DFT results

formula	space group	functional	γ_(001) for the most stable termination [J m⁻²]
reidite (ZrSiO4)	I41/a	DFT (r2SCAN)	1.146